According to GGA-PBEsol, FrK3Br4 (Cmmm) has a Debye temperature (elastic) of 138.1 K.